At the r²SCAN level, the (110) surface of Fe8Co (I4/mmm) shows a r²SCAN adsorption energy of O of -1.187 eV.